DFT results

r2SCAN meta-GGA run on Sr2MgIn3Al4 (P-4m2, No. 115) finished: unscreened plasma energy of free electrons = 3.82 eV, least unscreened plasma energy over polarisations = 1.69 eV, lowest plasmon = 11.79 eV, sunlight absorbed by an opaque piece = 41 %, daylight through a 10 nm film = 15 %, width of hyperbolic range = 0.08 eV
r2SCAN meta-GGA run on MoGaGe (P3_212, No. 153) finished: unscreened plasma energy of free electrons = 2.80 eV, least unscreened plasma energy over polarisations = 2.42 eV, lowest plasmon = 19.13 eV, sunlight absorbed by an opaque piece = 51 %, daylight through a 10 nm film = 20 %, width of hyperbolic range = 0.00 eV
r2SCAN meta-GGA run on La2Rh4BiAs3 (P-4m2, No. 115) finished: unscreened plasma energy of free electrons = 2.98 eV, least unscreened plasma energy over polarisations = 2.53 eV, lowest plasmon = 14.76 eV, sunlight absorbed by an opaque piece = 47 %, daylight through a 10 nm film = 31 %, width of hyperbolic range = 0.00 eV
r2SCAN meta-GGA run on TiAlB4 (Immm, No. 71) finished: unscreened plasma energy of free electrons = 5.30 eV, least unscreened plasma energy over polarisations = 3.90 eV, sunlight absorbed by an opaque piece = 47 %, daylight through a 10 nm film = 27 %, width of hyperbolic range = 0.00 eV, mean interband ε2 from 800 to 2500 nm = 16
r2SCAN meta-GGA run on Nb2VMo2 (R-3m, No. 166) finished: unscreened plasma energy of free electrons = 5.95 eV, lowest plasmon = 11.14 eV, plasmonic quality −ε1/ε2 at 633 nm = 0.17, sunlight absorbed by an opaque piece = 31 %, daylight through a 10 nm film = 14 %, width of hyperbolic range = 0.00 eV
r2SCAN meta-GGA run on NbCuAl (Amm2, No. 38) finished: unscreened plasma energy of free electrons = 2.32 eV, least unscreened plasma energy over polarisations = 1.89 eV, lowest plasmon = 17.92 eV, plasmonic quality −ε1/ε2 at 633 nm = 0.16, sunlight absorbed by an opaque piece = 39 %, daylight through a 10 nm film = 23 %
r2SCAN meta-GGA run on Ti3MoRh2 (P4/mmm, No. 123) finished: unscreened plasma energy of free electrons = 3.71 eV, least unscreened plasma energy over polarisations = 3.05 eV, lowest plasmon = 11.06 eV, plasmonic quality −ε1/ε2 at 633 nm = 0.09, sunlight absorbed by an opaque piece = 39 %, daylight through a 10 nm film = 18 %
r2SCAN meta-GGA run on Mg6PtZn5 (P2/m) finished: unscreened plasma energy of free electrons = 6.59 eV, least unscreened plasma energy over polarisations = 5.70 eV, lowest plasmon = 12.35 eV, plasmonic quality −ε1/ε2 at 633 nm = 1.9, sunlight absorbed by an opaque piece = 16 %, daylight through a 10 nm film = 21 %